Calculations on p-type conduction in Ag2GeTeS2 (Imm2) with r2SCAN + spin-orbit coupling (remark: The undoped crystal's own electrons and holes change the coefficient by 10 μV/K or more up to 10¹⁸ per cm³ at 600 K and up to 10¹⁹ at 900 K, and the second set's often at heavier doping and lower temperature too. Those values, of which some even have their sign reversed, hang on the gap, and on giving electrons and holes the same relaxation time. r2SCAN usually makes a gap too narrow. HSE06 gives these bands a gap of 0.97 eV) yield a Seebeck coefficient at 300 K and a carrier concentration of 1e+18 cm⁻³ of 455 uV/K, a Seebeck coefficient at 300 K and a carrier concentration of 1e+19 cm⁻³ of 263 uV/K, a Seebeck coefficient at 300 K and a carrier concentration of 1e+20 cm⁻³ of 110 uV/K and a Seebeck coefficient at 300 K and a carrier concentration of 1e+21 cm⁻³ of 29 uV/K.

With r2SCAN meta-GGA, we obtain for Cu2SnSe2S (Cmc21) a wavelength of the reflectance dip of 510 nm and a R at the reflectance dip of 25 %.

With r2SCAN meta-GGA, we obtain for Li2CuW2O8 (P-1) (absolute temperature 300 K) an a-axis lattice thermal conductivity of a single 100 nm grain of 3.9 W m⁻¹ K⁻¹, a lattice thermal conductivity along the b axis within a single 100 nm grain of 3.9 W m⁻¹ K⁻¹ and a c-axis lattice thermal conductivity of a single 100 nm grain of 3.2 W m⁻¹ K⁻¹.

Calculations on Au3Bi4 (C2/m) with r2SCAN+rVV10 yield a real part of the dielectric function at 633 nm of -25 and an imaginary part of the dielectric constant at a wavelength of 633 nm of 25.

With HISS, we obtain for LiSi2Sb3 (Imm2) (remark: doubtful) a calculated lowest direct band-gap energy E_dir of 0.434 eV.

With r2SCAN+rVV10, we obtain for LiTl2AgTe4 (I-4) a CBM effective mass of 0.09 m_e.

With r2SCAN meta-GGA, we obtain for RhIr (R-3m) a net spin moment of 0.0 μB per atom.

Calculations on a vacant barium site in hexagonal perovskite BaNiO3 with r2SCAN with HSE06 band edges yield a (2-/2+) thermodynamic transition level above the valence band edge of 0.73 eV and a (2-/2+) thermodynamic transition level below the conduction band edge of 2.52 eV.

With r2SCAN+rVV10, we obtain for KCu2RuBr8 (P-1) a net spin moment of 0.0 μB per atom.

With r2SCAN meta-GGA, we obtain for ZrTaP (Pnma) an imaginary dielectric function ε2 (interband only) at 0.5 eV of 64, an imaginary dielectric function ε2 (interband only) at 0.75 eV of 42, an imaginary dielectric function ε2 (interband only) at 1 eV of 36, an imaginary dielectric function ε2 (interband only) at 1.25 eV of 30, an imaginary dielectric function ε2 (interband only) at 1.5 eV of 26 and an imaginary dielectric function ε2 (interband only) at 2 eV of 24.

With r2SCAN+rVV10, we obtain for a Pmmn Ag3Sn(001)/Cmcm ScGe2(001) stack a work per unit area to separate the interface into two free surfaces of 1.62 J m⁻², a closest atomic contact across the interface of 2.62 Å and a contact potential difference (CPD) of 0.11 eV.

Calculations on FePt2Au (R-3m) with r2SCAN meta-GGA (remark: metallic, and in good metals electrons carry most of the heat) yield a Pugh ratio (K/G) of 3.88, a longitudinal sound velocity of 3.90 km/s, a shear sound velocity of 1.71 km/s, an average speed of sound of 1.93 km/s, a Debye temperature θD of 232 K and a κL,min of 0.66 W m⁻¹ K⁻¹.